Simulation summary

Compound; Symmetry; Theory; Result
Ba₂PI; P3̄m1, no. 164; DFT-r2SCAN; "cell volume V 161.9 Å³; number of formula units Z 1"
TiAg; P4/mmm, no. 123; DFT-HSE06; "unit cell volume 33.82 Å³; number of atoms in the cell 2"
Ca3Mg3Ag2Au4; Cm; DFT-HSE06; "unit cell volume 548.1 Å³; number of atoms in the cell 24"
RuNbO5; P-1; r2SCAN+rVV10; "unit cell volume 158.9 Å³; number of atoms in the cell 14"